Simulation summary

PET-OMat-S (machine-learned potential) predicts that tetragonal Sn2Fe2OsRuZr2 (P-42m) has a unit-cell volume (16 atoms) of 259.5 Å³.
r²SCAN gives orthorhombic InCdLiI4 (Pnma) a unit-cell volume (28 atoms) of 989.2 Å³.
rVV10 predicts that trigonal Ge2Y2S5 (P-3m1) has a unit-cell volume of 213.0 Å³, a number of atoms in the cell of 9 and a volume per atom of 23.66 Å³.
r²SCAN+SOC gives trigonal IrLiTe2 (P-3m1) a unit-cell volume (4 atoms) of 88.39 Å³.
vdW-DF3-opt2 predicts that NaCl-type thorium monosulfide has a unit-cell volume (Z = 4) of 184.5 Å³.
r²SCAN+SOC gives ZnS (P3m1) a unit-cell volume (20 atoms) of 391.3 Å³.
r²SCAN+rVV10 predicts that cubic lutetium pyrosilicate (Fd-3m) has a unit-cell volume (88 atoms) of 854.9 Å³.
r²SCAN+rVV10 gives orthorhombic NbO2I (Pnma) a unit-cell volume of 308.8 Å³, a number of formula units Z of 4 and a volume per atom of 19.30 Å³.